Computed values

Crystal & Space group & System & Theory & Λ_median of heat-carrying phonons [nm] & Median speed of heat-carrying phonons [km s⁻¹] & Median lifetime of the phonons responsible for heat conduction [ps] \\
\hline
BaGd2S4 & Pnma & temperature: 600 K & r2SCAN+rVV10 & 18 & 2.2 & 7.6 \\
YAuSnS3 & Pnma & temperature: 600 K & r2SCAN meta-GGA & 12 & 1.7 & 7.0 \\
NaGe2VO6 & C2/c & temperature: 300 K & r2SCAN+U & 16 & 3.2 & 5.4 \\
Ta3Ge & P42/n & temperature: 300 K & r2SCAN meta-GGA & 56 & 2.2 & 26 \\
Rb2Li2GeO4 & P-1 & temperature: 300 K & r2SCAN meta-GGA & 14 & 2.4 & 5.5 \\
Ba2CoTeO6 & Fm-3m & temperature: 600 K & r2SCAN+U & 11 & 2.9 & 3.6 \\
indium orthoarsenate (InAsO4) & I41/amd & temperature: 600 K & r2SCAN meta-GGA & 8.1 & 3.0 & 2.2 \\
Pr3Si2O7Cl3 & P21 & temperature: 300 K & r2SCAN meta-GGA & 21 & 2.8 & 7.7 \\
Cr2WF8 & P-1 & temperature: 300 K & r2SCAN+U & 9.3 & 2.5 & 3.6 \\
MgAs4 & P41212 & temperature: 600 K & r2SCAN meta-GGA & 20 & 2.1 & 9.4 \\
Zn3(AsO4)2·4H2O & P-1 & at 300 K & r2SCAN meta-GGA & 29 & 2.3 & 10 \\
K2ThSeS2 & C2/m & temperature: 300 K & r2SCAN+rVV10 & 21 & 1.9 & 10 \\